monoclinic Ag2CdGeTe2Se2 (C2) / r²SCAN+rVV10 / CV at 50 K: 96.8 J/(mol K) / CV at 100 K: 152.8 J/(mol K) / CV at 200 K: 184.8 J/(mol K) / CV at 298 K: 192.8 J/(mol K) / CV at 600 K: 197.6 J/(mol K) / CV at 1000 K: 199.2 J/(mol K)
ScFe6Ga6 (Immm) / DFT-r2SCAN / CV at 50 K: 65 J/(mol K) / CV at 100 K: 179 J/(mol K) / CV at 200 K: 273 J/(mol K) / CV at 298 K: 300 J/(mol K) / CV at 600 K: 318 J/(mol K) / CV at 1000 K: 322 J/(mol K)
BiSiSe3 (R-3) / r²SCAN+rVV10 / CV at 50 K: 50.0 J/(mol K) / CV at 100 K: 83.5 J/(mol K) / CV at 200 K: 107.0 J/(mol K) / CV at 298 K: 115.5 J/(mol K) / CV at 600 K: 122.0 J/(mol K) / CV at 1000 K: 124.0 J/(mol K)
hexagonal KNbS2 (P63/mmc) / DFT-r2SCAN / CV at 50 K: 16.0 J/(mol K) / CV at 100 K: 46.4 J/(mol K) / CV at 200 K: 78.4 J/(mol K) / CV at 298 K: 88.8 J/(mol K) / CV at 600 K: 96.8 J/(mol K) / CV at 1000 K: 98.8 J/(mol K)